Calculations on Sn4MnSe5 [I4] with r2SCAN+rVV10 yield a Curie–Weiss temperature of -75 K.
With r2SCAN with HSE06 band edges, we obtain for In_Cd in Cd2OSe [I-42d] (growth conditions giving the lowest defect formation energy) (remark: further charges may be stable) a formation energy E_f of the defect with charge +1 for a Fermi level at the top of the valence band of -0.80 eV and a formation energy E_f of the defect with charge 0 for a Fermi level at the top of the valence band of 0.03 eV.
With DFT-r2SCAN, we obtain for Mo2La2Ge2C [C2/m] an electric field gradient (EFG) V_zz at lanthanum nuclei of 1.55 ×10²¹ V/m², an asymmetry parameter of the electric field gradient at La of 0.00, an absolute value of the nuclear quadrupole coupling constant of lanthanum of 7.72 MHz, a highest zero-field quadrupole resonance frequency of the La nuclei of 1.65 MHz, an electric field gradient (EFG) V_zz at molybdenum nuclei of -8.76 ×10²¹ V/m² and an asymmetry parameter of the electric field gradient at Mo of 0.60.
With DFT-HSE06, we obtain for FeLaO4 [I41/amd] a maximum absolute site-projected moment within Fe spheres of 2.31 μ_B.
With r2SCAN+rVV10 with HSE06 band edges, we obtain for F on Se's site in As2Se3 [P-1] (site 2i at 0.32 0.78 0.89, in the growth that favours it most) a defect formation energy E^f for a mid-gap Fermi level of 1.01 eV.
Calculations on Ba2NiScGeO3 [P4/nmm] with r2SCAN+rVV10 yield an enthalpy of formation of -2.52 eV per atom.
With DD-RSH-CAM, we obtain for W_Ta in M-type lutetium tantalate a charge-state transition level (1+/0) referenced to the VBM of 4.17 eV, a donor ionization energy (1+/0) of 2.76 eV, an acceptor ionization energy (0/1-) of 5.03 eV and a charge-state transition level (0/1-) under the CBM of 1.90 eV.
With DFT-r2SCAN, we obtain for the (012) surface of Pd6Au5Ge [Immm] a specific surface energy of 1.32 J/m^2.
Calculations on Sn12PbBa3O16 [P-6] with HSE06 with spin-orbit coupling yield a HSE06 Rashba fraction of the CBM spin texture of 0.00 %, a valley splitting at the valence band maximum (HSE06) of 0.000 meV and a difference between the minimum direct gap and the fundamental gap (HSE06+SOC) of 0.00 eV.
Calculations on NpMnPb2O6 [P21/c] with r2SCAN+U yield a magnitude of the spin contribution to the manganese magnetic moment in the presence of SOC of 4.11 μ_B, a magnitude of the spin contribution to the neptunium magnetic moment in the presence of SOC of 1.26 μ_B and a net spin moment with SOC of 5.93 μB per formula unit.
Calculations on Hg2SnSe4 [I-4] with HSE06 with spin–orbit coupling yield an undoped conductivity σ divided by scattering time τ at 600 K of 0.00041 ×10¹⁸ per Ω m s and an undoped conductivity σ divided by scattering time τ at 900 K of 0.016 ×10¹⁸ per Ω m s.
With DFT-r2SCAN, we obtain for K2TeF7 [C2/c] a shortest Te–F bond length of 1.99 angstrom and a shortest K–F bond length of 2.63 angstrom.